Computed values

* Pd3GeBi2 (Cmc2_1): r2SCAN formation energy relative to the convex hull 40 meV/atom, E_coh 3.79 eV per atom, DOS(EF) 0.31 per eV per atom, bare Sommerfeld coefficient 4.38 mJ/(mol K²), density ρ 11.03 g/cm3, spin-orbit-corrected formation energy per atom -0.289 eV per atom
* La8CO4N3 (R-3m): r2SCAN formation energy relative to the convex hull 6 meV/atom, E_coh 6.25 eV per atom, DOS(EF) 0.28 per eV per atom, bare Sommerfeld coefficient 10.4 mJ/(mol K²), density ρ 7.04 g/cm3
* Ta4W3Al (Pmmm): r2SCAN formation energy relative to the convex hull 44 meV/atom, E_coh 7.56 eV per atom, DOS(EF) 0.49 per eV per atom, bare Sommerfeld coefficient 9.36 mJ/(mol K²), density ρ 16.09 g/cm3, spin-orbit-corrected formation energy per atom -0.145 eV per atom
* Sr2Cu3O2Se2 (I4/mmm): r2SCAN formation energy relative to the convex hull 0.0 meV/atom, E_coh 4.37 eV per atom, DOS(EF) 0.20 per eV per atom, bare Sommerfeld coefficient 4.32 mJ/(mol K²), density ρ 6.15 g/cm3
* LaCuAl11 (C2/m): r2SCAN formation energy relative to the convex hull 42 meV/atom, E_coh 3.80 eV per atom, DOS(EF) 0.41 per eV per atom, bare Sommerfeld coefficient 12.5 mJ/(mol K²), density ρ 3.70 g/cm3
* VWIr6 (P4/mmm): r2SCAN formation energy relative to the convex hull 30 meV/atom, E_coh 7.35 eV per atom, DOS(EF) 0.50 per eV per atom, bare Sommerfeld coefficient 9.36 mJ/(mol K²), density ρ 20.34 g/cm3, spin-orbit-corrected formation energy per atom -0.426 eV per atom
* Ga5Al6 (C2/m): r2SCAN formation energy relative to the convex hull 135 meV/atom, E_coh 3.11 eV per atom, DOS(EF) 0.37 per eV per atom, bare Sommerfeld coefficient 9.5 mJ/(mol K²), density ρ 4.46 g/cm3
* Sc3AlB4 (Pmmm): r2SCAN formation energy relative to the convex hull 36 meV/atom, E_coh 5.82 eV per atom, DOS(EF) 0.26 per eV per atom, bare Sommerfeld coefficient 4.88 mJ/(mol K²), density ρ 3.50 g/cm3
* La2Au3SnGe4 (P-4m2): r2SCAN formation energy relative to the convex hull 100 meV/atom, E_coh 4.21 eV per atom, DOS(EF) 0.38 per eV per atom, bare Sommerfeld coefficient 8.9 mJ/(mol K²), density ρ 9.59 g/cm3, spin-orbit-corrected formation energy per atom -0.540 eV per atom
* Sc3IrGa3Ge2 (P-62m): r2SCAN formation energy relative to the convex hull 0.0 meV/atom, E_coh 4.79 eV per atom, DOS(EF) 0.24 per eV per atom, bare Sommerfeld coefficient 5.22 mJ/(mol K²), density ρ 7.25 g/cm3, spin-orbit-corrected formation energy per atom -0.849 eV per atom
* ZnSn4Sb5 (R3m): r2SCAN+rVV10 formation energy relative to the convex hull 129 meV/atom, E_coh 2.86 eV per atom, DOS(EF) 0.26 per eV per atom, bare Sommerfeld coefficient 6.2 mJ/(mol K²), density ρ 5.47 g/cm3, spin-orbit-corrected formation energy per atom 0.089 eV per atom
* V3Co2Rh3 (Pmmm): r2SCAN formation energy relative to the convex hull 100 meV/atom, E_coh 5.21 eV per atom, DOS(EF) 0.67 per eV per atom, bare Sommerfeld coefficient 12.64 mJ/(mol K²), density ρ 9.46 g/cm3
* Rh4AuZn5 (P4/mmm): r2SCAN formation energy relative to the convex hull 21 meV/atom, E_coh 3.68 eV per atom, DOS(EF) 0.34 per eV per atom, bare Sommerfeld coefficient 8.0 mJ/(mol K²), density ρ 11.32 g/cm3, spin-orbit-corrected formation energy per atom -0.421 eV per atom
* LaPt2GeSi (P4/nmm): r2SCAN formation energy relative to the convex hull 0.0 meV/atom, E_coh 5.89 eV per atom, DOS(EF) 0.51 per eV per atom, bare Sommerfeld coefficient 6.05 mJ/(mol K²), density ρ 11.09 g/cm3, spin-orbit-corrected formation energy per atom -1.103 eV per atom
* Rb3Cu2InF9 (C2/m): r2SCAN+U formation energy relative to the convex hull 39 meV/atom, DOS(EF) 0.06 per eV per atom, bare Sommerfeld coefficient 2.0 mJ/(mol K²), density ρ 4.91 g/cm3
* Au3In (I4/mmm): r2SCAN formation energy relative to the convex hull 9 meV/atom, E_coh 3.30 eV per atom, DOS(EF) 0.29 per eV per atom, bare Sommerfeld coefficient 2.68 mJ/(mol K²), density ρ 15.95 g/cm3, spin-orbit-corrected formation energy per atom -0.132 eV per atom
* Sr3Co2RuO9 (P1): r2SCAN+U formation energy relative to the convex hull 26 meV/atom, DOS(EF) 0.39 per eV per atom, bare Sommerfeld coefficient 13.8 mJ/(mol K²), density ρ 5.80 g/cm3
* La2MgZn (P4/mmm): r2SCAN formation energy relative to the convex hull 0.0 meV/atom, E_coh 2.99 eV per atom, DOS(EF) 0.84 per eV per atom, bare Sommerfeld coefficient 7.92 mJ/(mol K²), density ρ 5.29 g/cm3
* CaNi3RhC (P6/mmm): r2SCAN formation energy relative to the convex hull 55 meV/atom, E_coh 5.00 eV per atom, DOS(EF) 0.59 per eV per atom, bare Sommerfeld coefficient 8.34 mJ/(mol K²), density ρ 7.27 g/cm3
* ScSnSe3 (Cmc21): r2SCAN+rVV10 formation energy relative to the convex hull 76 meV/atom, E_coh 4.30 eV per atom, DOS(EF) 0.18 per eV per atom, bare Sommerfeld coefficient 2.15 mJ/(mol K²), density ρ 5.15 g/cm3, spin-orbit-corrected formation energy per atom -1.137 eV per atom
* Nb2Fe3Ir (R-3m): r2SCAN formation energy relative to the convex hull 55 meV/atom, E_coh 5.87 eV per atom, DOS(EF) 0.95 per eV per atom, bare Sommerfeld coefficient 13.44 mJ/(mol K²), density ρ 10.53 g/cm3, spin-orbit-corrected formation energy per atom -0.215 eV per atom
* Pd4Au5Bi (C2/m): r2SCAN formation energy relative to the convex hull 95 meV/atom, E_coh 3.63 eV per atom, DOS(EF) 0.31 per eV per atom, bare Sommerfeld coefficient 7.2 mJ/(mol K²), density ρ 14.72 g/cm3, spin-orbit-corrected formation energy per atom -0.033 eV per atom
* SrZn3In (I4mm): r2SCAN formation energy relative to the convex hull 71 meV/atom, E_coh 2.01 eV per atom, DOS(EF) 0.43 per eV per atom, bare Sommerfeld coefficient 5.00 mJ/(mol K²), density ρ 6.01 g/cm3
* CoNb3Se8 (Pmm2): r2SCAN+rVV10 formation energy relative to the convex hull 57 meV/atom, E_coh 4.70 eV per atom, DOS(EF) 0.44 per eV per atom, bare Sommerfeld coefficient 12.4 mJ/(mol K²), density ρ 6.29 g/cm3
* NbRuGe (Ima2): r2SCAN formation energy relative to the convex hull 0.0 meV/atom, E_coh 6.01 eV per atom, DOS(EF) 0.60 per eV per atom, bare Sommerfeld coefficient 4.20 mJ/(mol K²), density ρ 9.62 g/cm3
* Y4Pd3Al16 (P4/mmm): r2SCAN formation energy relative to the convex hull 23 meV/atom, E_coh 4.35 eV per atom, DOS(EF) 0.19 per eV per atom, bare Sommerfeld coefficient 10.1 mJ/(mol K²), density ρ 4.35 g/cm3
* Y3Sc3NiTe2 (P-62m): r2SCAN formation energy relative to the convex hull 10 meV/atom, E_coh 4.55 eV per atom, DOS(EF) 1.05 per eV per atom, bare Sommerfeld coefficient 22.23 mJ/(mol K²), density ρ 5.44 g/cm3, spin-orbit-corrected formation energy per atom -0.808 eV per atom
* Hf4NbRh3 (Pmmm): r2SCAN formation energy relative to the convex hull 41 meV/atom, E_coh 6.70 eV per atom, DOS(EF) 0.58 per eV per atom, bare Sommerfeld coefficient 10.96 mJ/(mol K²), density ρ 13.08 g/cm3, spin-orbit-corrected formation energy per atom -0.684 eV per atom
* TiCoAl (P-62m): r2SCAN formation energy relative to the convex hull 87 meV/atom, E_coh 4.80 eV per atom, DOS(EF) 0.61 per eV per atom, bare Sommerfeld coefficient 4.35 mJ/(mol K²), density ρ 5.42 g/cm3
* Fe5Co6Rh (Cmmm): r2SCAN formation energy relative to the convex hull 23 meV/atom, E_coh 4.92 eV per atom, DOS(EF) 0.52 per eV per atom, bare Sommerfeld coefficient 14.8 mJ/(mol K²), density ρ 8.73 g/cm3
* Sc3MnGa3 (C2/m): r2SCAN formation energy relative to the convex hull 24 meV/atom, E_coh 3.98 eV per atom, DOS(EF) 0.48 per eV per atom, bare Sommerfeld coefficient 7.91 mJ/(mol K²), density ρ 4.95 g/cm3
* Ba2Sr3Zn2 (Cmmm): r2SCAN formation energy relative to the convex hull 25 meV/atom, E_coh 1.87 eV per atom, DOS(EF) 1.03 per eV per atom, bare Sommerfeld coefficient 16.94 mJ/(mol K²), density ρ 3.70 g/cm3